[AM05] Ba3 Ca1 Cl1 Sb1 Te2 (space group Immm, #71) (remark: doubtful: the cell and its end members may not have kept one structure): energy of mixing from Ba4SbTe2Cl and Ca4SbTe2Cl in the I4/mmm structure = 36.42 meV/atom
[r²SCAN shifted to the HSE06 gap] calcium magnesium sulfide CaMg2S3 (space group P-3m1, #164): refractive index at long wavelengths = 2.20, electronic permittivity = 4.84, refractive index at 589 nm = 2.28, birefringence at long wavelengths = 0.007, birefringence at 589 nm = 0.008, Abbe number = 23
[r2SCAN] CaMg2Pd2Ge2 (space group R-3m): energy of formation = -0.59 eV/atom
[HSE06] barium zinc bromide BaZnBr4 (space group Pnna, #52): computed least direct gap = 5.09 eV
[r2SCAN] SrLaSn2 intermetallic (space group Pmc21, #26), Sn-119 Mossbauer data: mean isomer shift against CaSnO3 or SnO2 = 1.97 mm/s
[r2SCAN] Cr3CN (space group Cmcm): nearest neighbours (Cr–N) = 1.93 Å, nearest neighbours (Cr–C) = 2.00 Å
[r²SCAN+rVV10 with HSE06 band edges] MgCdSe2 (space group P3m1), Se on Cd's site (remark: further charges may be stable): unpaired electrons (charge +2) = 0.00, unpaired electrons (charge +1) = 1, unpaired electrons (charge 0) = 0.00, unpaired electrons (charge -2) = 0.00
[r²SCAN with HSE06 band edges] β-calcium tetraborate, Li-on-Ca substitution (LiCa) (remark: further charges may be stable): zero phonon line (electron capture at charge 0) = 6.93 eV, relaxation energy (electron capture at charge 0) = 1.48 eV, mean phonon energy (electron capture at charge 0) = 115 meV, lower bound on the Huang Rhys factor (electron capture at charge 0) = 12.9, classical barrier to nonradiative capture (electron capture at charge 0) = 5.00 eV, emission peak if radiative (electron capture at charge 0) = 5.45 eV
[MS1] Cd1 In4 P4 S1 (space group R3m, #160), Ge-on-In substitution (GeIn) (site 4 of 4), substitution level 1/16 (remark: doubtful: the moment doesn't fit the electron count, so bands are partly filled on this k-mesh): net spin moment of the cell = 0.691 μB, largest spin moment on one atom = 0.092 μB
[r²SCAN+SOC] ordered IrIn0.5Ga0.5 (space group P4/mmm, #123), Pb-on-Ga substitution (PbGa), substitution level 1/8: density of states within about 0.4 eV of the Fermi level = 0.309 states/eV per atom
[r2SCAN] Nb3Ru4Cu intermetallic (space group I4/mmm, #139), -1.2% (001) biaxial strain: strain normal to the (001) plane = 1.201 %
[r2SCAN] YMg2Sn intermetallic (space group P4/mmm, #123): volume = 23.9 Å³/atom